Computed values

Task: estimate the r2SCAN+rVV10 result for rhombohedral LaKS2 (R-3m).
Answer: cell volume V (hexagonal axes, 12 atoms) 343.9 Å³

Q: What does r²SCAN give for monoclinic Ga4Sc2AuAg2Li3O12 (C2/m)?
A: The unit cell volume is 522.7 Å³ and the number of formula units Z is 2.

Task: estimate the GGA-PBEsol result for monoclinic Tl2AgRbBrCl3 (Pm).
Answer: volume of the unit cell 252.5 Å³, number of atoms in the cell 8 and volume per atom 31.56 Å³

Q: What does GGA-PBEsol give for monoclinic Ni3Pd3Ge2Si (Pm)?
A: The unit cell volume (Z = 1) is 117.7 Å³.

Task: estimate the r²SCAN result for tetragonal ordered SrZr0.25Ti0.75O3 (P4/mmm).
Answer: volume of the unit cell (20 atoms) 251.0 Å³ and volume per atom 12.55 Å³

Q: What does r²SCAN give for cubic Fe3Mo3C (Fd-3m)?
A: The conventional cell volume is 1400 Å³, the number of formula units Z is 16 and the volume per atom is 12.50 Å³.

Task: estimate the GGA-PBEsol result for tetragonal CrMoW (P4/nmm).
Answer: unit cell volume 84.88 Å³ and number of formula units Z 2

Q: What does GGA-PBEsol give for orthorhombic CuAl3W10Ti2 (Fmm2)?
A: The volume of the unit cell (64 atoms) is 965.3 Å³.

Task: estimate the r²SCAN result for NaPb2LaSnSe5 (Cm).
Answer: cell volume V 575.4 Å³, number of atoms in the cell 20 and volume per atom 28.77 Å³

Q: What does HSE give for AuSbTe (C2/c)?
A: The volume of the unit cell (24 atoms) is 679.8 Å³.

Q: What does SevenNet-l3i5 (machine-learned potential) give for hexagonal MoO3 (P6/mmm)?
A: The conventional cell volume is 186.5 Å³, the number of atoms in the cell is 12 and the volume per atom is 15.54 Å³.

Q: What does PET-OMat-S (machine-learned potential) give for ScMn6Ge6 (P6/mmm)?
A: The cell volume (Z = 1) is 184.3 Å³.